| Crystal | Space group | System | Functional | Remark | Result |
|---|---|---|---|---|---|
| KGd2CuS4 | Cmcm | - | DFT-r2SCAN | - | ΔE to next VB (same spin) 0.06 eV |
| CoBO3 | R-3c | - | r2SCAN+U | - | shear modulus 162 GPa; Young's modulus E 397 GPa |
| Ir10Au22Be15 | Pm | (001) surface | DFT-r2SCAN | - | non-dissociative H2O adsorption energy with the r2SCAN functional -0.22 eV |
| Sr2SnO4 | Pbam | - | DFT-r2SCAN | - | one-dimensional r.m.s. amplitude of vibration of strontium atoms at 298 K 0.076 Å; one-dimensional r.m.s. amplitude of vibration of tin atoms at 298 K 0.063 Å; one-dimensional r.m.s. amplitude of vibration of oxygen atoms at 298 K 0.080 Å |
| beta-ThCl4 | - | Y_Th | DFT-HSE06 | further charges may be stable | trap level Et − Ev (0/-) 0.72 eV; trap depth Ec − Et (0/-) 4.60 eV |
| Ag2In2SeS3 | C2 | electrons as charge carriers | HSE06+SOC | - | peak relaxation-time-normalized power factor at room temperature 1.5 ×10¹⁰ W/(m K² s); peak relaxation-time-normalized power factor at 600 K 4.2 ×10¹⁰ W/(m K² s); peak relaxation-time-normalized power factor at 900 K 7.5 ×10¹⁰ W/(m K² s) |
| BaZnOTe | P63mc | - | r2SCAN+D3(BJ) | - | softest optical mode frequency at q = 0 (negative if unstable) 41.57 cm-1; average ε∞ 5.525; isotropically averaged refractive index n(λ → ∞) 2.350; optical anisotropy Δn (ne − no) -0.309 |
| Cu2VTe3 | C2/m | - | DFT-r2SCAN | - | V magnetic moment 1.88 μ_B |
| Ba2PdPt3Zn4 | P-4m2 | - | DFT-r2SCAN | - | unscreened intraband plasma energy 3.38 eV; smallest eigenvalue of the unscreened plasma frequency tensor 2.32 eV; energy of the lowest plasmon mode 20.14 eV; localised surface plasmon Q factor (−ε1/ε2) for 633 nm light 0.45; solar energy absorption of an opaque layer 41 %; luminous transmittance T_lum for a 10 nm thin film 34 % |
| TiTaZn | Cmme | - | DFT-r2SCAN | - | plasma frequency ωp 4.56 eV; rms electron group velocity at EF 3.96 ×10⁵ m/s; resistivity–mean free path product (ρλ) 10.4 ×10⁻¹⁶ Ω m²; ħω_p,min 3.37 eV; highest plasma frequency ωp in any direction 5.47 eV; ρλ product along the best axis 7.02 ×10⁻¹⁶ Ω m² |
| Ba2CuTeO6 | P-1 | (010)-oriented surface, Ba termination above O, from the bulk band edges | DFT-r2SCAN | - | surface ionisation energy 4.1 eV |
| YNi2Al3 | P6/mmm | - | DFT-r2SCAN | - | optical absorption per unit volume of a small spherical particle in water between 400 and 700 nm 20 μm²/μm³; optical absorption per unit volume of a small spherical particle in water between 700 and 1350 nm 6.8 μm²/μm³ |